Simulation summary

compound, symmetry, theory, field gradient Vzz (Y) [×10²¹ V/m²], field gradient's asymmetry (Y), field gradient Vzz (Ga) [×10²¹ V/m²], field gradient's asymmetry (Ga), quadrupole coupling size (Ga) [MHz], highest NQR line (Ga) [MHz]
tetragonal Y₂Ir₅GaB₂, P4/mbm, r2SCAN, 6.11, 0.83, 5.17, 0.00, 21.4, 10.7